Computed values

Crystal & Symmetry & Functional & Remark & Result \\
\hline
BaLi & Pm-3m & GGA-PBEsol & - & volume of the unit cell (2 atoms) 81.87 Å³ \\
ScPtZn & Cmcm & GGA-PBE & - & volume of the unit cell (Z = 4) 209.6 Å³; volume per atom 17.47 Å³ \\
HfZrTi2O8 & Pm & MACE-MPA-0 (machine-learned potential) & doubtful & volume of the unit cell 231.8 Å³; number of formula units Z 1; volume per atom 19.32 Å³ \\
Ni7Hg & Fm-3m & r²SCAN & doubtful & volume of the unit cell 377.2 Å³; number of formula units Z 4 \\
CeBr2 & R3m & r2SCAN+rVV10 & - & volume of the unit cell (hexagonal axes) 295.2 Å³; number of formula units Z 3; volume per atom 32.80 Å³ \\
Bi2Sn4SiO13 & C2/c & r2SCAN+rVV10 & - & volume of the unit cell 1045 Å³; number of formula units Z 4; volume per atom 13.06 Å³ \\
NaGaTe2 & Cccm & HSE & - & volume of the unit cell 514.9 Å³; number of formula units Z 4 \\
Ru3CN2 & Amm2 & rev-vdW-DF2 & - & volume of the unit cell (Z = 2) 127.9 Å³ \\
PtS & P42/mmc & r²SCAN & - & volume of the unit cell (Z = 2) 74.68 Å³ \\
IrB & P-6m2 & LDA & - & volume of the unit cell 20.95 Å³; number of atoms in the cell 2 \\
titanium dichloride oxide & P6_3/mmc & HSE06+D3 & - & volume of the unit cell 147.5 Å³; number of formula units Z 2; volume per atom 18.44 Å³ \\
YGaH4F2 & I4/mmm & GGA-PBEsol & - & volume of the unit cell 241.7 Å³; number of formula units Z 2; volume per atom 15.10 Å³ \\